When Ga4NP2As (I-42m) is calculated with HSE, the cell volume is 291.0 Å³, the number of formula units Z is 2 and the volume per atom is 18.19 Å³. When stannite Cu₂HgSiTe₄ (I4̄2m) is calculated with r²SCAN, the cell volume (16 atoms) is 448.3 Å³. When In₃AsSe₂S (Pmn2₁) is calculated with r2SCAN+rVV10, the cell volume is 397.6 Å³ and the number of atoms in the cell is 14. When SrAlGeH (P3m1) is calculated with DFT-LDA, the cell volume is 72.85 Å³, the number of formula units Z is 1 and the volume per atom is 18.21 Å³. When YAuO₂ (P6₃/mmc) is calculated with GGA-PBEsol, the cell volume (Z = 2) is 129.3 Å³. When Hf₆Ru₂Pd₅Al₁₆ (I4/mmm) is calculated with r²SCAN, the cell volume (Z = 2) is 929.2 Å³ and the volume per atom is 16.02 Å³. We ran GGA-PBE on NbBeSi (P6̄m2) and found that its cell volume (Z = 1) is 39.12 Å³. When RbCdInI₄Br₂ (C2) is calculated with PET-MAD-S 1.6 (machine-learned potential), the cell volume is 762.4 Å³ and the number of formula units Z is 2.